First-principles data

DFT (PBE) run on cubic YLi2NaH6 (space group #225) finished: cell volume (Z = 4) = 354.0 Å³
r2SCAN meta-GGA run on tetragonal MoW5Ta4 (space group #123) finished: cell volume = 165.7 Å³, number of atoms in the cell = 10, volume per atom = 16.57 Å³